crystal	space group	system	method	frequency at 50% cumulative lattice thermal conductivity for 100 nm grains [cm⁻¹]	frequency at 90% cumulative lattice thermal conductivity for 100 nm grains [cm⁻¹]
YP5	No. 11	calculated at 600 K	DFT (r2SCAN)	83	167
ZrAsO4	No. 8	calculated at 300 K	DFT (r2SCAN)	71	207